DFT results

With hybrid DFT (HSE06), we obtain for triclinic Ba2SrTi3O9 (space group P-1, #2) a formation energy from the elements of -3.19 eV per atom. With hybrid DFT (HSE06), we obtain for a N substitutional on O (NO) in rhombohedral ordered Mg0.5Zn0.5O (space group R-3m, #166) a trap level Et − Ev (+/0) of 0.87 eV, a trap depth Ec − Et (+/0) of 3.60 eV, a trap level Et − Ev (0/-) of 1.64 eV and a trap depth Ec − Et (0/-) of 2.82 eV. With r2SCAN+U, we obtain for cubic Cs3Pu4Cl12 (space group Im-3, #204) a saturation magnetisation μ_0M_s of 0.38 T and a degree of spin polarisation at the Fermi energy of 100 %. With DFT (r2SCAN), we obtain for rhombohedral MgSc2HfS6 (space group R3, #146) a cohesive energy Ec including the spin-orbit interaction of 5.27 eV per atom. With DFT (r2SCAN), we obtain for monoclinic Fe5CoGe6 (space group P2/m, #10) a ρλ product along the least favorable axis of 32.8 ×10⁻¹⁶ Ω m². With r2SCAN+rVV10, we obtain for RbCuCdS2 (space group Cmme) a hole effective mass along [010] of 1.1 m_e, an a-axis hole mass mh,a of 1.6 m_e and a hole effective mass along the c axis of 2.0 m_e. Calculations on tetragonal thorium oxytelluride (space group P4/nmm, #129) with DFT (r2SCAN) yield a maximum polar-mode LO frequency ωLO of 549 cm⁻¹. With r2SCAN+rVV10 with HSE06 band edges, we obtain for erbium replacing palladium in PdSe₂O₅ (space group C2/c) (in equilibrium with the phases into which the crystal would decompose) (remark: further charges may be stable) a formation energy ΔEf with the Fermi level at the center of the bandgap of 1.80 eV. With r2SCAN+rVV10, we obtain for triclinic C28H12F4N4O2S2 (space group P-1, #2) an elastic stiffness C45 of 2.5 GPa, an elastic stiffness C46 of 0.5 GPa and an elastic stiffness C56 of 1.4 GPa. With strained cells' levels (r2SCAN, without spin-orbit coupling), we obtain for tetragonal RbIn5Te8 (space group I-4m2, #119) (temperature: 600, bands: hse06, carriers: holes, doping: 19) a hole deformation potential of 1.9 eV. With hybrid DFT (HSE06), we obtain for trigonal CdZn5S3Te3 (space group P3m1, #156) (in the unit cell of MgZn5S3Te3) a calculated Eg^dir of 0.642 eV. With r2SCAN+rVV10, we obtain for CsK2Sr2Cl7 (space group C2/m) an atomic volume of 35.1 A^3/atom. With DFT (r2SCAN), we obtain for tetragonal Cr2NiRh9 (space group P4/mmm, #123) a ρλ product along the least favorable axis of 7.47 ×10⁻¹⁶ Ω m² and a spin polarization of the current of 26 %. Calculations on tetragonal Ag4OBrI (space group I4mm, #107) with SevenNet-l3i5 (machine-learned potential) yield an atomic volume of 22.1 A^3/atom. With r2SCAN+U, we obtain for monoclinic Np2O2Cl4F (space group C2/m, #12) a magnetic moment of 0.56 μB/atom. With HSE06+BSE, we obtain for rhombohedral NaAgF2 (space group R-3m, #166) a binding energy Eb of the lowest-energy direct exciton of 1.839 eV, a lowest optically allowed excitonic transition energy of 3.736 eV and a refractive index n at 589 nm with electron-hole interaction of 1.983. Calculations on VRu2TiN4 (space group P3m1) with DFT (r2SCAN) (remark: doubtful) yield a formation energy from the elements of -0.47 eV per atom. With DFT (r2SCAN), we obtain for La2GaSbO7 (space group Imma) a bulk modulus K of 172 GPa. Calculations on tetragonal AgZn2GaS4 (space group I-42m, #121) with hybrid DFT (HSE06) yield a lattice thermal conductivity κa at room temperature (Boltzmann transport, HSE06 hybrid functional) of 5.84 W m⁻¹ K⁻¹, a lattice thermal conductivity along the b axis at room temperature from the Boltzmann transport equation with HSE06 of 5.84 W m⁻¹ K⁻¹, a c-axis lattice thermal conductivity at room temperature from the Boltzmann transport equation with HSE06 of 5.29 W m⁻¹ K⁻¹, a mean free path above which phonons carry half of the heat at room temperature (Boltzmann transport, HSE06) of 139.5 nm, a HSE06-BTE average κ_lat at room temperature with no isotope scattering of 5.73 W m⁻¹ K⁻¹ and a τ_4ph⁻¹/τ_tot⁻¹ for heat-carrying phonons at room temperature (HSE06, Boltzmann equation) of 23.2 %. With DFT (r2SCAN), we obtain for trigonal NaLi2YBi2 (space group P-3m1, #164) an electron mass m* in the basal (ab) plane of 0.40 m_e and an electron effective mass along the c axis of 1.3 m_e. Calculations on a neutral Rb vacancy in RbK2Bi (space group Fm-3m) (32-atom cell) with DFT-PBEsol (remark: doubtful) yield a total magnetization of the cell of 0.370 μB and a max. atomic spin moment ms of 0.023 μB. Calculations on cubic Y2PtCu (space group Fm-3m, #225) with PET-OMAD-S (machine-learned potential) yield a bulk modulus K of 99 GPa. With r2SCAN+rVV10, we obtain for triclinic NaSCN·2H2O (space group P-1, #2) an intralayer electron effective mass of 1.6 m_e, an electron effective mass for density of states calculations of 2.6 m_e, a conduction-band effective DOS at room temperature of 1.1e+20 per cm³, an energy separation to the next conduction band of 0.16 eV, a valence-band hole effective mass of 6.1 m_e and an in-plane hole effective mass of 7.1 m_e. With r2SCAN+rVV10 shifted to the HSE06 gap, we obtain for triclinic GeBrCl (space group P-1, #2) a lowest photon energy with direct absorption coefficient α_dir ≥ 1 μm⁻¹ of 3.75 eV, a calculated offset of the absorption onset above the band gap of 0.41 eV, a lowest photon energy with direct absorption coefficient α_dir ≥ 10 μm⁻¹ of 3.97 eV, an absorption coefficient at 589 nm from direct transitions of 0.00 per μm and an ideal solar conversion efficiency of a 0.5 micron thick PV cell without phonon-assisted absorption of 0.5 %. Calculations on cubic Gd2AgHg (space group Fm-3m, #225) with DFT (r2SCAN) yield an average Bader charge of Gd of 1.42 e, an average Bader charge of Ag of -1.29 e and an average Bader charge of Hg of -1.56 e. Calculations on hexagonal Mo5N6 (space group P6_3/mcm, #193) with DFT (r2SCAN) yield a per-atom electron population of the occupied Mo(4d) states of 4.3, a mean energy of the filled molybdenum 4d states measured from the Fermi level of -4.17 eV, a per-atom electron population of the occupied N(2p) states of 4.0 and a mean energy of the filled nitrogen 2p states measured from the Fermi level of -5.35 eV. With DFT (r2SCAN), we obtain for tin-119 Mössbauer spectra of trigonal Na2Sn(PO4)2 (space group P-3, #147) an isomer shift (IS) at the Sn site relative to CaSnO3 or SnO2 of -0.17 mm/s, an electric quadrupole splitting at the tin nucleus of 0.15 mm/s, an EFG tensor eigenvalue Vzz for Sn of -1.77 ×10²¹ V/m² and a quadrupole asymmetry parameter for tin of 0.00. Calculations on orthorhombic CaYbCo4Ge4 (space group Cmmm, #65) with DFT-PBEsol (remark: doubtful: it relaxed to a cell whose proportions differ from the given one's by over 8%) yield an isotropic aggregate VP of 5.153 km s⁻¹, a speed of sound (shear waves, polycrystal) of 2.966 km s⁻¹ and a θD^el of 394.2 K. With strained cells' levels (r2SCAN, without spin-orbit coupling), we obtain for tetragonal CuAl5Te8 (space group P-42m, #111) a hole deformation potential of 1.6 eV. Calculations on triclinic Ti2Ta4V (space group P-1, #2) with DFT (r2SCAN) yield a magnetic moment of 0.00 μB/atom. With DFT (r2SCAN), we obtain for monoclinic Sr2WMoO6 (space group P2_1/c, #14) a Néel point of 430 K, a mean-field critical temperature of 549 K, a TCW of -181 K, a magnon band width of 302 meV, a maximum magnon velocity of 62 km s⁻¹ and a spin-wave velocity along the slowest direction of 36 km s⁻¹. With DFT (r2SCAN), we obtain for U2O2Cl5 (space group Cmmm) a calculated band gap in the semiconducting spin channel of 2.91 eV.